First-principles data

tin(II) iodide (SnI2) (#166) / r2SCAN+rVV10 / volume of the conventional unit cell (hexagonal axes) 369.6 Å³ / number of atoms in the cell 9
HfWTi2O8 (Pmmm) / DFT (PBE) / unit cell volume (12 atoms) 136.9 Å³
uranium iron silicide U4FeSi3 (#8) / DFT (r2SCAN) / volume of the conventional unit cell 578.6 Å³ / number of formula units Z 4
magnesium aluminum selenide Mg2Al2Se5 (#164) / rev-vdW-DF2 / cell volume (Z = 1) 211.0 Å³
Sc3Ru2Au (P4/mmm) / DFT (r2SCAN) / cell volume V 103.3 Å³ / number of formula units Z 1
ZnIn2GeN4 (#6) / PET-MAD-S 1.6 (machine-learned potential) / conventional cell volume (8 atoms) 108.5 Å³
magnesium cadmium zinc oxide MgCdZnO3 (#44) / MACE-MPA-0 (machine-learned potential) / unit cell volume 164.5 Å³ / number of atoms in the cell 12
Ca2CdSb2 (Cmc21) / r2SCAN+rVV10 / unit cell volume (Z = 4) 585.6 Å³
tetragonal barium cyanamide / DFT (r2SCAN) / unit cell volume 261.3 Å³ / number of formula units Z 4
ordered CaAlSi0.5Ge0.5O4F (#5) / SevenNet-0+D3(BJ) (machine-learned potential) / unit cell volume 358.4 Å³ / number of atoms in the cell 32
Au-Pt-Sn compound AuPt2Sn (#123) / optB88-vdW / unit cell volume 70.85 Å³ / number of formula units Z 1 / volume per atom 17.71 Å³
rubidium tribromide (RbBr3) (#12) / r2SCAN+rVV10 / unit cell volume 286.6 Å³ / number of atoms in the cell 8
rubidium manganese vanadium oxide Rb2MnV2O8 (#100) / PBE+U / cell volume V 468.5 Å³ / number of formula units Z 2 / volume per atom 18.02 Å³
Ti4Al3C6 (P63/mmc) / MACE-MPA-0 (machine-learned potential) / unit-cell volume 279.7 Å³ / number of formula units Z 2
Mg2AgAu3 (P4/mmm) / DFT (r2SCAN) / unit cell volume (Z = 1) 104.7 Å³
B1 hafnium nitride / revTPSS / unit cell volume (8 atoms) 91.82 Å³
pyrochlore La2Ti2O7 (Fd-3m) / DFT (r2SCAN) / unit cell volume (88 atoms) 1133 Å³
Sr2SbAsH2 (#6) / SevenNet-0+D3(BJ) (machine-learned potential) (remark: doubtful: it relaxed to a cell whose proportions differ from the given one's by over 8%) / unit cell volume (6 atoms) 140.5 Å³ / volume per atom 23.42 Å³
gadolinium titanium germanide GdTiGe (#139) / DFT (PBEsol) / cell volume V (12 atoms) 247.8 Å³
BeAg2SiTe4 (I-4) / DFT (PBEsol) / unit cell volume 435.3 Å³ / number of atoms in the cell 16
L12 NiAu3 / AM05 / unit cell volume 61.22 Å³ / number of atoms in the cell 4
Eu-Pd-Cd compound Eu3Pd4Cd8 (#225) / PBE+U / volume of the conventional unit cell 2732 Å³ / number of formula units Z 8
rubidium cerium cadmium telluride RbCeCdTe3 (#63) / r2SCAN+rVV10 / unit-cell volume (24 atoms) 885.6 Å³
magnesium zinc oxide Mg2ZnO3 (#36) / rigid-ion Morse (force field) / unit-cell volume (24 atoms) 286.1 Å³ / volume per atom 11.92 Å³